First-principles data

HfSc<sub>3</sub>Ga<sub>4</sub>Sb<sub>4</sub> (I4mm, no. 107) by OFR2 -> formation energy from the elements -0.50 eV atom⁻¹
FeAgAl<sub>2</sub> (P4/mmm, no. 123) by DFT (r2SCAN) -> largest atom-resolved magnetic moment 1.48 Bohr magnetons, magnetic polarization J 0.00 T, absolute value of the spin polarization at E<sub>F</sub> 0.00 %, E(lowest non-FM order) − E(FM) -92 meV per magnetic atom